DFT results

According to r2SCAN, monoclinic BaGa₂AsH₂ [Cm, #8] has a crystal density of 4.73 g/cc, a formation energy ΔE_cp relative to the most competing phases of 41 meV per atom and a cohesion energy of 3.07 eV atom⁻¹.